Computed values

According to HSE06, Ga5RuY (P4/mmm, No. 123) has a lowest Γ-point phonon frequency excluding acoustic modes (imaginary reported as negative) of 84.43 cm-1.
According to HSE06, MoV5 (P4/mmm, No. 123) has a lowest Γ-point phonon frequency excluding acoustic modes (imaginary reported as negative) of -108.3 cm-1.